Calculations on CaGdO2 (space group R-3m) with r2SCAN meta-GGA yield a formation energy per atom of -3.05 eV/atom.
Calculations on cubic Ba₂AlTaO₆ (space group Fm3̄m) with MACE-MPA-0+D3(BJ) (machine-learned potential) yield a formation energy per atom of -3.24 eV/atom.